Formula & Space group & Functional & Unit cell volume [Å³] & Number of formula units Z \\
\hline
cadmium antimonide (CdSb) & Pbca & vdW-DF3-opt2 & 468.5 & 8 \\